First-principles data

Ga$_5$PAs$_4$ (R3m, no. 160) was studied in DFT (PBE), where its cell volume V (hexagonal axes, 30 atoms) equals 694.1 Å³ and its volume per atom equals 23.14 Å³.

MgLaPt$_2$Al$_2$ (P-3m1, no. 164) was studied in mBEEF, where its cell volume V (Z = 1) equals 116.8 Å³ and its volume per atom equals 19.46 Å³.